CuZrF₆ (#2) by r2SCAN (remark: the magnetic order is undecided) -> total spin moment per formula unit 1.00 μB
BaCoGaN2 (C2/c) by r2SCAN -> total magnetic moment 0.00 μB per formula unit
Ti₅TaAlSnO (#31) by r2SCAN (remark: the magnetic order is undecided) -> net magnetic moment 0.70 μB per formula unit
YMn2GeSi (I4mm) by PBEsol (remark: other calculations of this phase find no net moment) -> net moment 3.55 μB per formula unit
NaBiW₂O₈ (#2) by HSE06 -> net moment 0.00 μB/formula unit
MgHgO₂ (#194) by r2SCAN+rVV10 -> net magnetic moment 0.00 μB/formula unit
Fe₇Co₄Pt₃ (#123) by PBEsol (remark: another spin order may be lower) -> total spin moment 28.13 μB per formula unit
VS₂ (#160) by PBEsol (remark: other calculations of this phase find no net moment) -> net magnetic moment 0.75 μB per formula unit
Tl2BaLa2O7 (P42/mnm) by r2SCAN -> magnetic moment per formula unit 0.00 μB
TiGe₂O₆ (#5) by r2SCAN -> net moment 0.00 μB/formula unit
Ge2Te3 (P-31m) by r2SCAN+D4 -> net magnetic moment per formula unit 0.00 μB
K2NiTiSe4 (C2/c) by r2SCAN+rVV10 -> total magnetic moment 0.00 μB per formula unit
CdI2-type TiCl₂ by optB86b-vdW (remark: in its own antiferromagnetic order) -> net magnetic moment 0.00 μB per formula unit
Cs2Zn3SnP4 (Cm) by HSEsol -> net moment 0.00 μB per formula unit
Ti₈O₁₃ (#2) by r2SCAN+U+rVV10 -> total spin moment per formula unit 6.00 μB
AgCuB₂S₄ (#7) by HSEsol -> net moment 0.00 μB/formula unit